r2SCAN+rVV10 run on rhombohedral PtCoO2(01-12) on an orthorhombic Cu2MgSiS4(110) substrate finished: minimum interfacial distance = 1.99 Å, interface dipole potential step ΔV = 0.601 eV
r2SCAN+rVV10 run on cubic copper(100) on a cubic MgSe2(100) substrate finished: minimum interfacial distance = 2.33 Å, interface dipole potential step ΔV = -0.08 eV
r2SCAN+rVV10 run on cubic gold(110) on an orthorhombic yttrium scandate (001) substrate finished: minimum interfacial distance = 2.17 Å, interface dipole potential step ΔV = 0.381 eV
r2SCAN+rVV10 run on P-62m TaN(10-11) on I-42d CuBSe2(101) finished: minimum interfacial distance = 1.91 Å, interface dipole potential step ΔV = -0.55 eV
r2SCAN+rVV10 run on orthorhombic Y3Ge4(001) on an orthorhombic magnesium silicon nitride (010) substrate finished: minimum interfacial distance = 2.18 Å, interface dipole potential step ΔV = -1.07 eV
r2SCAN+rVV10 run on Fm-3m CaO(100) on Ia-3d Y3Al5O12(110) finished: minimum interfacial distance = 1.78 Å
r2SCAN+rVV10 run on cubic iron(110) on a tetragonal strontium molybdate (112) substrate finished: minimum interfacial distance = 1.94 Å, interface dipole potential step ΔV = 0.95 eV
r2SCAN+rVV10 run on P63/mmc Ti2AlC(0001) on R-3m Ba3P2O8(0001) finished: minimum interfacial distance = 2.10 Å, interface dipole potential step ΔV = 5.72 eV
r2SCAN+rVV10 run on trigonal tantalum hemicarbide (01-11) on an orthorhombic sodium magnesium fluoride (001) substrate finished: minimum interfacial distance = 2.10 Å, interface dipole potential step ΔV = 0.99 eV
r2SCAN+rVV10 run on Fdd2 Ba3P4(100) on Pnma SrIn2O4(100) finished: minimum interfacial distance = 1.65 Å
r2SCAN+rVV10 run on tetragonal tin(101) on a cubic dysprosium oxide (110) substrate finished: minimum interfacial distance = 2.16 Å, interface dipole potential step ΔV = 1.93 eV
r2SCAN+rVV10 run on cubic niobium(110) on a rhombohedral ZnPtF6(01-12) substrate finished: minimum interfacial distance = 2.11 Å, interface dipole potential step ΔV = -2.14 eV
r2SCAN+rVV10 run on cubic niobium nitride (100) on a rhombohedral aluminum fluoride (01-12) substrate finished: minimum interfacial distance = 2.17 Å, interface dipole potential step ΔV = -2.21 eV
r2SCAN+rVV10 run on tetragonal tin(100) on a cubic rubidium germanium iodide (110) substrate finished: minimum interfacial distance = 2.86 Å, interface dipole potential step ΔV = -0.70 eV
r2SCAN+rVV10 run on cubic ScRh3(111) on a rhombohedral Sb2Te2Se(0001) substrate finished: minimum interfacial distance = 2.51 Å, interface dipole potential step ΔV = -0.23 eV
r2SCAN+rVV10 run on cubic ZrRh3(110) on a monoclinic strontium pyroborate (001) substrate finished: minimum interfacial distance = 2.18 Å, interface dipole potential step ΔV = 2.11 eV
r2SCAN+rVV10 run on hexagonal tungsten mononitride (10-10) on a cubic lead sulfide (100) substrate finished: minimum interfacial distance = 3.14 Å
r2SCAN+rVV10 run on cubic bismuth ruthenate (111) on a rhombohedral GST124(0001) substrate finished: minimum interfacial distance = 2.83 Å
r2SCAN+rVV10 run on orthorhombic TaNi3(010) on a tetragonal NaMgAs(001) substrate finished: minimum interfacial distance = 2.32 Å, interface dipole potential step ΔV = 2.42 eV
r2SCAN+rVV10 run on orthorhombic FeAl6(111) on an orthorhombic Si2CN4(100) substrate finished: minimum interfacial distance = 1.83 Å, interface dipole potential step ΔV = -0.50 eV
r2SCAN+rVV10 run on Fm-3m Ag(111) on Cm ScAl3N4(010) [wurtzite (11-20)] finished: minimum interfacial distance = 2.25 Å, interface dipole potential step ΔV = 0.96 eV
r2SCAN+rVV10 run on P-3m1 HfSe2(0001) on P41212 SiO2(101) finished: minimum interfacial distance = 1.97 Å, interface dipole potential step ΔV = -1.62 eV
r2SCAN+rVV10 run on hexagonal ruthenium(0001) on an orthorhombic Pb2OClF(001) substrate finished: minimum interfacial distance = 2.09 Å, interface dipole potential step ΔV = 0.493 eV
r2SCAN+rVV10 run on P4/mmm BaNb4O6(001) on Fm-3m KBr(100) finished: minimum interfacial distance = 2.83 Å, interface dipole potential step ΔV = 0.23 eV